Computed values

| Crystal | Symmetry | System | Method | Remark | Result |
|---|---|---|---|---|---|
| Fe2Pd3 | Cmcm | - | r²SCAN | - | Fe 3d electron count per atom (filled states) 6.4; DOS-weighted average of E − EF over occupied Fe 3d states -3.80 eV; Pd 4d electron count per atom (filled states) 9.4; DOS-weighted average of E − EF over occupied Pd 4d states -3.33 eV |
| monoclinic ZrO2 | - | Y(Zr) center | HSE06 | the host may rearrange around Y_Zr(+1); shallow levels aren't counted | max. stable charge state 1 e |